crystal, symmetry, system, method, remark, result
monoclinic C16H16BrNO4, Cc, -, r2SCAN+rVV10, -, E_f -0.20 eV atom⁻¹
monoclinic ZnBa2O2Cl2, C2/m, -, DFT (r2SCAN), -, electron effective mass m* 0.47 m_0
P63/mcm Ti5Si3(0001) on P63/mmc Mg(0001), -, -, r2SCAN+rVV10, -, work of interfacial separation 1.83 J m⁻²; minimum atom–atom distance between film and substrate 2.63 Å; CPD 0.535 eV
tetragonal PdNb(110), P4/mmm, t_film = 11.8 Å, PET-MAD-S 1.6 (machine-learned potential), -, surface formation energy 2.53 J m⁻²
Ca2MgTeO6, C2/m, -, DFT (r2SCAN), -, ⟨ε_∞⟩ 3.439; static refractive index n(0) averaged over directions 1.855
Te2O3F2, P-1, "C on O's site, site 2i at 0.01 0.87 0.7", DD-RSH-CAM, further charges may be stable, (4+/3+) level relative to the valence band maximum 2.28 eV; (4+/3+) level's depth below the conduction band minimum 3.56 eV; (3+/2+) level relative to the valence band maximum 2.36 eV; (3+/2+) level's depth below the conduction band minimum 3.48 eV; (2+/+) level relative to the valence band maximum 3.40 eV; (2+/+) level's depth below the conduction band minimum 2.43 eV
Hg3BeSeTe3, Pmm2, -, DFT (r2SCAN), -, calculated band gap 0.15 eV
La3YCu2O8, P4mm, -, DFT (r2SCAN), "has imaginary modes; may be too low, without LO-TO splitting", highest lattice vibrational frequency 583 cm⁻¹
cementite-type Cr3C, -, -, DFT (r2SCAN), -, elastic tensor component C11 466 GPa; elastic tensor component C12 137 GPa; elastic tensor component C13 109 GPa; elastic tensor component C22 420 GPa; elastic tensor component C23 107 GPa; elastic tensor component C33 240 GPa
hcp Ni, P63/mmc, "Au substituting for Ni, 1 in 36", DFT-PBEsol, doubtful, net spin magnetic moment per cell 22.5 Bohr magnetons
tetragonal AuK5O2Te, P4/mmm, -, PET-OMAD-S (machine-learned potential), -, lowest optical phonon frequency at Γ (imaginary shown as negative) 59.55 cm⁻¹; isotropic average of the lattice thermal conductivity tensor at 300 K 1.319 W m⁻¹ K⁻¹; basal-plane (⊥ c) lattice thermal conductivity at T = 300 K 1.318 W m⁻¹ K⁻¹; lattice thermal conductivity κ_L along c at 300 K 1.321 W m⁻¹ K⁻¹; directionally averaged lattice thermal conductivity at 300 K without isotope scattering 1.324 W m⁻¹ K⁻¹
tetragonal AlPt2TiCa, I-4m2, -, PET-MAD-S 1.6 (machine-learned potential), -, lowest optical phonon frequency at Γ (imaginary shown as negative) 105.3 cm⁻¹
tetragonal Ga5FeNb, P4/mmm, -, DFT-PBEsol, -, R(589 nm) 50.65 %; index of refraction n for 589 nm light 3.062; optical constant k at λ = 589 nm 2.884; index of refraction n for 193 nm light 1.226; optical constant k at λ = 193 nm 3.080
trigonal Mo2TlKO8, P-3m1, -, DFT (r2SCAN), -, E_f -1.88 eV atom⁻¹
orthorhombic trinickel boride, Pnma, "B 1s core level, reference: ZrB2, in space group 191", DFT (r2SCAN), -, binding energy relative to the Fermi level 187.65 eV; core-level shift -0.25 eV; initial-state contribution to the core-level shift 0.04 eV; screening contribution to ΔE_B -0.29 eV
rhombohedral Nb2TiSe2S4, R3m, -, r2SCAN+rVV10, -, net magnetization 0.17 μ_B/atom
Pd occupying the Ti site at the junction of C49 TiSi2(131) with Si(111), -, 1.3×10¹⁴/cm², DFT (r2SCAN), another sort of site lies lower; a nearly equal site gives another shift; an idealized interface; this method failed its lab check, Schottky barrier height for electrons 0.55 eV; SBH for holes 0.23 eV
tetragonal CoIrNi6, P4/mmm, -, MACE-MPA-0 (machine-learned potential), -, mean atomic volume 11.5 Å3/atom
P21/c Ba2TiO4(10-1) on F-43m ZnTe(110), -, -, r2SCAN+rVV10 with HSE06 band edges, -, VBO (film relative to the substrate) -2.51 eV; CBO (film relative to the substrate) 1.22 eV
Ti2TaRuAl4, Pmm2, "neutral Al vacancy (site 1 of 4), 32-atom cell", r2SCAN+SOC, -, density of states within about 0.4 eV of the Fermi energy 0.646 states/eV per atom
cubic Laves phase ytterbium dialuminide, -, -, BEEF-vdW, -, E_f -0.40 eV atom⁻¹
K2PbPaS4, P2/m, -, r2SCAN+rVV10, -, E_above_hull 9 meV atom⁻¹; cohesive energy of the solid 4.53 eV atom⁻¹; crystal density 4.85 g/cc; formation energy with SOC -1.486 eV atom⁻¹
trigonal RuNaCs2Cl6, P-3m1, -, r2SCAN+rVV10, -, calculated E_g^dir 0.60 eV
Mg2CdZn2Se5, Imm2, -, hybrid DFT (HSE06), -, calculated band gap 2.51 eV
trigonal HgSbAs, P3m1, -, r2SCAN+rVV10, -, Drude plasma energy ħΩ_p 5.32 eV; Fermi-surface rms average of v_F 10.2 ×10⁵ m/s; product of electrical resistivity ρ and carrier mean free path λ 18.9 ×10⁻¹⁶ Ω m²; lowest free-carrier plasma energy 5.06 eV; maximum plasma energy ħω_p 5.81 eV; best-axis ρλ 16.3 ×10⁻¹⁶ Ω m²
monoclinic BiIn2BaSb, P2/m, -, r2SCAN+rVV10, -, compression modulus 35 GPa
BaAlGaO4, Cc, -, r2SCAN+D4, -, low-frequency dielectric constant 10.3
tetragonal PuAgBa2O6, I4/m, -, DFT (r2SCAN), -, electron effective mass m* 9.10 m_0
tetragonal Pd7ScP2, I4/mmm, -, DFT (r2SCAN), -, elastic tensor component C11 236 GPa; elastic tensor component C12 154 GPa; elastic tensor component C13 119 GPa; elastic tensor component C33 266 GPa; elastic tensor component C44 55.8 GPa; elastic tensor component C66 46.6 GPa
Pd2AgAl, P4/mmm, -, PBEsol+SOC, -, density of states within about 0.2 eV of the Fermi energy 0.304 states/eV per atom; average Fermi velocity 8.585 10⁵ m/s
Gd2MgTl, Fm-3m, -, DFT (r2SCAN), -, spectral reflectance R(λ) at 450 nm 52 %; spectral reflectance R(λ) at 550 nm 55 %; spectral reflectance R(λ) at 633 nm 55 %; spectral reflectance R(λ) at 650 nm 54 %
orthorhombic Mo5W6Nb, Immm, -, DFT (r2SCAN), -, elastic tensor component C11 464 GPa; elastic tensor component C12 178 GPa; elastic tensor component C13 222 GPa; elastic tensor component C22 513 GPa; elastic tensor component C23 175 GPa; elastic tensor component C33 466 GPa